Simulation summary

DFT-r2SCAN predicts that M-type GdTaO4 in C2/c has a shear modulus of 73.3 GPa, a Young's modulus of 190 GPa, a Poisson ratio of 0.30, a density of 8.81 g/cm³, a hydrostatic bulk modulus of 156 GPa and a universal anisotropy index of 0.28.

r²SCAN+rVV10 gives In3AsP2 in Imm2 a shear modulus of 32 GPa and a Young's modulus of 83 GPa.